Simulation summary

Q: What does GGA-PBEsol give for Ti5RhSb2 (I4/mcm)?
A: The volume of the conventional unit cell is 554.3 Å³ and the number of formula units Z is 4.

Q: What does GGA-PBE give for Ni2SiGe (Pmc2_1)?
A: The conventional cell volume is 103.9 Å³ and the number of formula units Z is 2.

Task: estimate the GGA-PBEsol result for Rb2Ge2Cl3Br3 (P-4m2).
Answer: volume of the conventional unit cell (10 atoms) 299.8 Å³ and volume per atom 29.98 Å³

Task: estimate the GGA-PBEsol result for HfSiC2 (R3m).
Answer: unit cell volume (hexagonal axes) 156.4 Å³ and number of formula units Z 3

Task: estimate the PET-OMat-S (machine-learned potential) result for indium nitride (F-43m).
Answer: unit-cell volume 128.9 Å³ and number of formula units Z 4

Q: What does GGA-PBE give for YNi4Al8 (I4/mmm)?
A: The unit cell volume (26 atoms) is 377.3 Å³ and the volume per atom is 14.51 Å³.

Q: What does r2SCAN meta-GGA give for ZnHgAsBr (R3m)?
A: The unit cell volume (hexagonal axes) is 329.9 Å³ and the number of formula units Z is 3.

Task: estimate the r2SCAN meta-GGA result for BaSrZr8Tc6Bi2 (Pmma).
Answer: conventional cell volume 830.5 Å³ and number of atoms in the cell 36

Task: estimate the GGA-PBE result for HfNbC2 (P-6m2).
Answer: unit cell volume 49.52 Å³ and number of atoms in the cell 4

Task: estimate the r2SCAN meta-GGA result for silver thioantimonite (P2_1/c).
Answer: unit-cell volume (28 atoms) 622.4 Å³

Q: What does AM05 give for tungsten (Im-3m)?
A: The volume of the unit cell is 31.44 Å³ and the number of atoms in the cell is 2.

Q: What does r2SCAN+D3(BJ)-ATM give for Ca2HgF6 (Immm)?
A: The cell volume V (18 atoms) is 245.1 Å³.